{"formula": "HfSe₅", "sg": "#63", "xc": "rVV10", "average volume per atom [Å³/atom]": 27}
{"formula": "BaPd₃Zn₂", "sg": "#191", "xc": "r²SCAN", "K0 [GPa]": 97}
{"formula": "Ca₆Pd₂Ga", "sg": "#71", "xc": "r²SCAN", "average volume per atom [Å³/atom]": 29}
{"formula": "MnTeSe₄", "sg": "#12", "case": "at a temperature of 600 K", "xc": "r2SCAN+rVV10", "remark": "metallic, and in good metals electrons carry most of the heat; the lattice part leaves out scattering by electrons, so may be too high", "κph [W/mK]": 2.5, "κ_lat without phonon-isotope scattering [W/mK]": 2.5, "phonon thermal conductivity for a grain size of 100 nm [W/mK]": 2.0, "lattice thermal diffusivity [mm²/s]": 1.5, "volumetric specific heat at constant volume [MJ/(m³ K)]": 1.69, "anharmonic phonon linewidth as a percentage of phonon frequency (weighted by heat capacity)": 3.9}
{"formula": "ZrTaFe₂", "sg": "#123", "xc": "r²SCAN", "DOS at the Fermi level (SOC included) [per eV per atom]": 0.68, "spin-orbit-corrected cohesive energy E_coh [eV per atom]": 5.62}
{"formula": "AuInO₂", "sg": "#166", "case": "at a temperature of 600 K", "xc": "r²SCAN", "median heat-carrier MFP [nm]": 29, "median group speed of heat-conducting phonon modes [km s⁻¹]": 2.3, "median phonon scattering time for heat-carrying modes [ps]": 12}
{"formula": "Sc₄Pt₃Au", "sg": "#166", "xc": "r²SCAN", "N(EF) [per eV per atom]": 0.52}
{"formula": "CuAlSi₂O₆", "sg": "#155", "xc": "SevenNet-0 (machine-learned potential)", "average volume per atom [Å³/atom]": 9}